Simulation summary

Calculations on FePtPd6Ni8 [Cmmm] with r²SCAN (remark: another spin order may be lower) yield a magnetic moment of 12.41 μB per formula unit.

With r²SCAN+U, we obtain for NpLaLi<sub>2</sub>F<sub>8</sub> [I-4, #82] a magnetic moment of 4.00 μB per formula unit.

With r²SCAN, we obtain for CoZn [Pmmn] (remark: another spin order may be lower) a magnetic moment of 1.58 μB per formula unit.

With r²SCAN+rVV10, we obtain for aluminum oxide (Al<sub>2</sub>O<sub>3</sub>) [P-3m1, #164] a magnetic moment of 0.00 μB per formula unit.

With r²SCAN+rVV10, we obtain for Cd<sub>2</sub>Mg<sub>2</sub>SeS<sub>3</sub> [P-4m2, #115] a magnetic moment of 0.00 μB per formula unit.

With r²SCAN, we obtain for MoCuCsSe<sub>4</sub> [I-4, #82] a magnetic moment of 0.00 μB per formula unit.

Calculations on Al<sub>3</sub>BiTe<sub>6</sub> [P-31m, #162] with r²SCAN+rVV10 yield a magnetic moment of 0.00 μB per formula unit.

Calculations on LaCaSi<sub>2</sub>H<sub>2</sub> [Amm2, #38] with PBEsol yield a magnetic moment of 0.00 μB per formula unit.